formula & symmetry & functional & electronic specific heat coefficient [mJ/(mol K²)] \\
\hline
Ta$_3$VW$_2$ & P4/mmm & PBEsol+DMFT & 17.358 \\